* Ca2Mg(BO3)2 [C2/m], 600 K: r2SCAN lattice thermal conductivity κL in the a direction 2.3 W/m·K, phonon thermal conductivity along b 2.5 W/m·K, phonon thermal conductivity parallel to c 2.1 W/m·K
* VMo3Se8 [P-6m2], 600 K: r2SCAN+rVV10 lattice thermal conductivity κL in the a direction 21 W/m·K, phonon thermal conductivity along b 21 W/m·K, phonon thermal conductivity parallel to c 0.67 W/m·K
* Hf3Ge [P42/n], 600 K: r2SCAN (remark: metallic, and in good metals electrons carry most of the heat; the lattice part leaves out scattering by electrons, so may be too high) lattice contribution to the thermal conductivity 1.3 W/m·K, lattice thermal conductivity without isotope scattering 1.3 W/m·K, lattice thermal conductivity κL for 100 nm grains 1.0 W/m·K, lattice thermal diffusivity 0.62 mm²/s, CV per unit volume 2.03 MJ/(m³ K), anharmonic phonon linewidth as a percentage of phonon frequency (weighted by heat capacity) 2.1
* inverse spinel Mg2SnO4 [Imma], 300 K: r2SCAN lattice contribution to the thermal conductivity 24 W/m·K, lattice thermal conductivity without isotope scattering 25 W/m·K, lattice thermal conductivity κL for 100 nm grains 11 W/m·K, lattice thermal diffusivity 9.0 mm²/s, CV per unit volume 2.66 MJ/(m³ K), anharmonic phonon linewidth as a percentage of phonon frequency (weighted by heat capacity) 0.85